Calculated properties

compound; method; remark; result
Pb(111) on BeO(10−10) (wurtzite structure); r²SCAN+rVV10 with HSE06 band edges; -; electron barrier 4.79 eV
a-Er0.6Ga0.4O1.5 on GaN; r²SCAN with hybrid band edges; "a learned potential made the glass; this method failed a lab check: barrier for electrons; 4f levels left out"; electron barrier 1.067 eV
1L-ZrSe3 supported on Pt(110); r²SCAN+rVV10 with HSE06 band edges; "the sheet didn't stay whole; this method failed a lab check: a barrier's change between two contacts, against spectra"; "electron barrier 0.342 eV; hole barrier 0.881 eV"
Fm-3m Ca(110)/Pna21 CdP2(100) Schottky contact; r²SCAN+rVV10 with HSE06 band edges; this method failed a lab check: a barrier's change between two metals on one substrate; "electron barrier 0.482 eV; hole barrier 1.64 eV"
YPt2 deposited on diamond(100); r²SCAN with HSE06 band edges; this method failed its lab check; "electron barrier 4.10 eV; hole barrier 1.19 eV"
CuSe2 deposited on Si(111); r²SCAN with HSE06 band edges; this method failed its lab check; "electron barrier 0.61 eV; hole barrier 0.51 eV"
P63/mmc Ru(0001) on Pnma Sr3SiO(100); r²SCAN+rVV10 with HSE06 band edges; this method failed a lab check: a barrier's change between two metals on one substrate; "electron barrier 0.66 eV; hole barrier 0.02 eV"
Fd-3m NdMg2(111)/P63/mmc K3Sb(10-10) Schottky contact, fit 2; r²SCAN+rVV10 with HSE06 band edges; "this method failed a lab check: a barrier's change between two metals on one substrate; 4f levels left out"; "electron barrier -0.483 eV; hole barrier 1.35 eV"
P213 PtAl(100) on Ia-3 Ho2O3(100); r²SCAN+rVV10 with HSE06 band edges; "this method failed a lab check: a barrier's change between two metals on one substrate; 4f levels left out"; "electron barrier 2.05 eV; hole barrier 3.49 eV"
Ti5Ge3 deposited on InP(110); r²SCAN with HSE06 band edges; "this method failed a lab check: a barrier's change between two contacts on one III–V crystal; this method failed a lab check: a barrier's change between two nitrides or other such compounds on Si or Ge"; "electron barrier 0.22 eV; hole barrier 1.12 eV"
PdGe deposited on 3C-SiC(100); r²SCAN with HSE06 band edges; this method failed its lab check; "electron barrier 0.62 eV; hole barrier 1.60 eV"
amorphous Al0.8Sm0.2O1.5 on 4H-SiC; r²SCAN with hybrid band edges; "a learned potential made the glass; this method failed a lab check: barrier for electrons; 4f levels left out"; electron barrier 0.758 eV